According to r²SCAN, the Co-Ni-Pt compound Co2Ni3Pt2 [C2/m] has a Drude plasma energy ħΩ_p of 5.19 eV, a vF,rms of 4.19 ×10⁵ m/s, a ρ0λ product of 10.0 ×10⁻¹⁶ Ω m², a plasma frequency along the direction where it is lowest of 4.93 eV, a Drude plasma energy (maximum over directions) of 5.53 eV and a ρ0λ along the best axis of 8.82 ×10⁻¹⁶ Ω m².

According to r²SCAN+rVV10, Tl4AgPu3S8 (thallium silver plutonium sulfide) [R-3m] has a Drude plasma energy ħΩ_p of 0.53 eV, a vF,rms of 0.70 ×10⁵ m/s, a ρ0λ product of 152 ×10⁻¹⁶ Ω m², a plasma frequency along the direction where it is lowest of 0.48 eV, a Drude plasma energy (maximum over directions) of 0.61 eV and a ρ0λ along the best axis of 139 ×10⁻¹⁶ Ω m².

According to r²SCAN+rVV10, La6Pt2AsSe3 [C2/m] has a Drude plasma energy ħΩ_p of 1.60 eV, a vF,rms of 2.01 ×10⁵ m/s, a ρ0λ product of 42.9 ×10⁻¹⁶ Ω m², a plasma frequency along the direction where it is lowest of 1.21 eV, a Drude plasma energy (maximum over directions) of 1.99 eV and a ρ0λ along the best axis of 30.8 ×10⁻¹⁶ Ω m².

According to r²SCAN, the Ni-Pd compound NiPd5 [P4/mmm] has a Drude plasma energy ħΩ_p of 6.00 eV, a vF,rms of 4.19 ×10⁵ m/s, a ρ0λ product of 7.35 ×10⁻¹⁶ Ω m², a plasma frequency along the direction where it is lowest of 5.43 eV, a Drude plasma energy (maximum over directions) of 6.27 eV and a ρ0λ along the best axis of 6.64 ×10⁻¹⁶ Ω m².

At the r²SCAN level, the Ti-Nb-Mo-Rh compound TiNbMoRh [P4mm] shows a Drude plasma energy ħΩ_p of 3.16 eV, a vF,rms of 3.92 ×10⁵ m/s, a ρ0λ product of 21.0 ×10⁻¹⁶ Ω m², a plasma frequency along the direction where it is lowest of 2.36 eV, a Drude plasma energy (maximum over directions) of 3.49 eV and a ρ0λ along the best axis of 17.4 ×10⁻¹⁶ Ω m².

According to r²SCAN, Ti4Mo2Al3C3 (titanium molybdenum aluminum carbide) [C2/c] has a Drude plasma energy ħΩ_p of 2.69 eV, a vF,rms of 3.29 ×10⁵ m/s, a ρ0λ product of 24.1 ×10⁻¹⁶ Ω m², a plasma frequency along the direction where it is lowest of 1.66 eV, a Drude plasma energy (maximum over directions) of 3.19 eV and a ρ0λ along the best axis of 17.8 ×10⁻¹⁶ Ω m².

According to r²SCAN, Ag2Au4Sn [Cmmm] has a Drude plasma energy ħΩ_p of 6.42 eV, a vF,rms of 9.56 ×10⁵ m/s, a ρ0λ product of 12.3 ×10⁻¹⁶ Ω m², a plasma frequency along the direction where it is lowest of 6.21 eV, a Drude plasma energy (maximum over directions) of 6.56 eV and a ρ0λ along the best axis of 11.7 ×10⁻¹⁶ Ω m².

At the r²SCAN level, Ba2GaSn2 [C2/m] shows a Drude plasma energy ħΩ_p of 1.53 eV, a vF,rms of 3.03 ×10⁵ m/s, a ρ0λ product of 69.4 ×10⁻¹⁶ Ω m², a plasma frequency along the direction where it is lowest of 1.15 eV, a Drude plasma energy (maximum over directions) of 1.94 eV and a ρ0λ along the best axis of 48.2 ×10⁻¹⁶ Ω m².

At the r²SCAN level, ZrNiRhSi2 [I-4m2] shows a Drude plasma energy ħΩ_p of 4.23 eV, a vF,rms of 4.54 ×10⁵ m/s, a ρ0λ product of 14.4 ×10⁻¹⁶ Ω m², a plasma frequency along the direction where it is lowest of 3.35 eV, a Drude plasma energy (maximum over directions) of 5.59 eV and a ρ0λ along the best axis of 9.14 ×10⁻¹⁶ Ω m².

At the r²SCAN level, the Zr-Ta-W compound ZrTa2W [P4/mmm] shows a Drude plasma energy ħΩ_p of 5.92 eV, a vF,rms of 4.22 ×10⁵ m/s, a ρ0λ product of 6.62 ×10⁻¹⁶ Ω m², a plasma frequency along the direction where it is lowest of 4.85 eV, a Drude plasma energy (maximum over directions) of 6.39 eV and a ρ0λ along the best axis of 5.50 ×10⁻¹⁶ Ω m².

At the r²SCAN level, fluorite PaO2 shows a Drude plasma energy ħΩ_p of 3.16 eV, a vF,rms of 2.85 ×10⁵ m/s and a ρ0λ product of 14.2 ×10⁻¹⁶ Ω m².

At the r²SCAN level, MnAlGe (manganese aluminum germanide) [Amm2] shows a Drude plasma energy ħΩ_p of 2.79 eV, a vF,rms of 4.34 ×10⁵ m/s, a ρ0λ product of 30.0 ×10⁻¹⁶ Ω m², a plasma frequency along the direction where it is lowest of 2.73 eV, a Drude plasma energy (maximum over directions) of 2.84 eV and a ρ0λ along the best axis of 27.7 ×10⁻¹⁶ Ω m².

At the r²SCAN level, Lu3BC3 [Cmcm] shows a Drude plasma energy ħΩ_p of 2.08 eV, a vF,rms of 4.64 ×10⁵ m/s, a ρ0λ product of 54.3 ×10⁻¹⁶ Ω m², a plasma frequency along the direction where it is lowest of 2.04 eV, a Drude plasma energy (maximum over directions) of 2.12 eV and a ρ0λ along the best axis of 53.1 ×10⁻¹⁶ Ω m².

At the r²SCAN level, the Ca-Pd-Zn compound Ca4PdZn3 [Pmm2] shows a Drude plasma energy ħΩ_p of 3.94 eV, a vF,rms of 4.76 ×10⁵ m/s, a ρ0λ product of 16.8 ×10⁻¹⁶ Ω m², a plasma frequency along the direction where it is lowest of 3.07 eV, a Drude plasma energy (maximum over directions) of 4.66 eV and a ρ0λ along the best axis of 12.4 ×10⁻¹⁶ Ω m².

At the r²SCAN level, the Hf-Fe-Sn compound Hf5FeSn3 [P63/mcm] shows a Drude plasma energy ħΩ_p of 2.95 eV, a vF,rms of 3.54 ×10⁵ m/s, a ρ0λ product of 21.6 ×10⁻¹⁶ Ω m², a plasma frequency along the direction where it is lowest of 1.95 eV, a Drude plasma energy (maximum over directions) of 4.29 eV and a ρ0λ along the best axis of 10.8 ×10⁻¹⁶ Ω m².

At the r²SCAN level, Mg6In2N (magnesium indium nitride) [P4/mmm] shows a Drude plasma energy ħΩ_p of 5.10 eV, a vF,rms of 8.07 ×10⁵ m/s, a ρ0λ product of 16.0 ×10⁻¹⁶ Ω m², a plasma frequency along the direction where it is lowest of 4.78 eV, a Drude plasma energy (maximum over directions) of 5.25 eV and a ρ0λ along the best axis of 15.5 ×10⁻¹⁶ Ω m².